## Cd2ZnTe3 in Imm2
PBEsol results
unit-cell volume: 383.8 Å³
number of formula units Z: 2

## orthorhombic CuLuSSe2Sr in No. 36
HSE06 results
cell volume: 558.9 Å³
number of formula units Z: 4

## orthorhombic B3In3N4Sb2 in No. 38
rev-vdW-DF2 results
volume of the unit cell (24 atoms): 437.0 Å³

## GaGe26Te27 in Fm-3m
HSEsol results
unit cell volume: 5577 Å³
number of formula units Z: 4

## TaW2MoP4 in Amm2
PBEsol results
volume of the conventional unit cell: 232.5 Å³
number of formula units Z: 2
volume per atom: 14.53 Å³

## orthorhombic InPd2Sb in No. 51
PET-OMat-S (machine-learned potential) results
unit cell volume: 156.2 Å³
number of formula units Z: 2
volume per atom: 19.52 Å³

## Ga3Al3P2N4 in Cm
PBEsol results
cell volume V (24 atoms): 321.9 Å³
volume per atom: 13.41 Å³

## cubic SbV6Zn in No. 200
HSEsol+SOC results
unit cell volume: 108.7 Å³
number of atoms in the cell: 8

## TiSn2 in Fddd
PBEsol results
volume of the unit cell: 1038 Å³
number of formula units Z: 16
volume per atom: 21.62 Å³

## hexagonal CaIr6Si4Zr in No. 191
PBE results
unit cell volume (12 atoms): 194.3 Å³

## trigonal As2BGa in No. 156
PBEsol results
unit-cell volume: 71.42 Å³
number of atoms in the cell: 4

## tetragonal AuBr7Rb2 in No. 139
r2SCAN results
unit cell volume (20 atoms): 732.3 Å³
volume per atom: 36.61 Å³

## tetragonal Ru2TaTi in No. 123
PBEsol results
volume of the conventional unit cell: 59.15 Å³
number of atoms in the cell: 4

## rhombohedral N2SnZn in No. 160
PBE results
cell volume (hexagonal axes): 168.9 Å³
number of atoms in the cell: 12

## orthorhombic CoHfSc in No. 46
SCAN+rVV10 results
cell volume V: 210.5 Å³
number of atoms in the cell: 12
volume per atom: 17.54 Å³

## FeIr2Ni in P-6m2
PBEsol results
unit cell volume (4 atoms): 49.95 Å³